DFT results

[r2SCAN] AsCuGeTe in Pca21: volume of the conventional unit cell = 388.8 Å³, number of atoms in the cell = 16
[r2SCAN] MgO2Sr in P3121: volume of the conventional unit cell (Z = 3) = 183.6 Å³
[HSE06] AuI2Na3 in I4/mmm: volume of the conventional unit cell (12 atoms) = 388.3 Å³
[r2SCAN+rVV10] face-centered cubic tungsten: volume of the conventional unit cell = 63.94 Å³, number of atoms in the cell = 4
[PBE+D3(BJ)] ReSe8TaW2 in Pmm2: volume of the conventional unit cell = 237.5 Å³, number of atoms in the cell = 12
[PBEsol] ordered NbFeRuAl0.75Ga0.25 in P-43m: volume of the conventional unit cell (16 atoms) = 216.8 Å³, volume per atom = 13.55 Å³
[BEEF-vdW] LaPtSiSn in Cmcm: volume of the conventional unit cell = 370.2 Å³, number of formula units Z = 4
[r2SCAN] Ta3Ni2 in I4/mmm: volume of the conventional unit cell = 150.6 Å³, number of atoms in the cell = 10, volume per atom = 15.06 Å³